Within r2SCAN with spin–orbit coupling, C7H6S4 (P2_1/c) is found to have a valence spin splitting of 0.00 meV, a valence spin splitting coefficient α of 0.00 eV Å, a conduction spin splitting of 0.00 meV and a conduction spin splitting coefficient α of 0.00 eV Å.

Na2Si2O5 (P2_1/c) was studied in r2SCAN with spin–orbit coupling, where its valence spin splitting equals 0.00 meV, its valence spin splitting coefficient α equals 0.00 eV Å, its conduction spin splitting equals 0.00 meV and its conduction spin splitting coefficient α equals 0.00 eV Å.

Within r2SCAN with spin–orbit coupling, CsTlSnCl6 (P312) is found to have a valence spin splitting of 19 meV and a conduction spin splitting of 0.00 meV.

Within r2SCAN with spin–orbit coupling, Sr3CaN2Cl2 (Cm) is found to have a valence spin splitting of 3 meV and a conduction spin splitting of 0.00 meV.